Calculations on Ca2ScInS4 (Cmmm) (temperature: 300) with Boltzmann equation in PET-MAD, on a structure that the potential relaxed and DFT didn't yield an orientationally averaged κ_ph at T = 300 K from the BTE with MLIP force constants of 3.43 W/(m K), a lattice thermal conductivity along the most conductive direction at 300 K from the Boltzmann transport equation with a machine-learned potential of 4.25 W/(m K), a smallest eigenvalue of κ_lat (ML potential, phonon BTE, T = 300 K) of 3.00 W/(m K), a highest-to-lowest directional ratio of lattice thermal conductivity κ_l at 300 K obtained by solving the BTE with a machine learning potential (MLP) of 1.42, a mean phonon thermal conductivity κ_ph at 300 K for isotopically pure material (Boltzmann transport, machine-learned force field) of 3.46 W/(m K) and an avg. phonon linewidth/frequency (300 K, BTE, ML potential) of 2.00 %.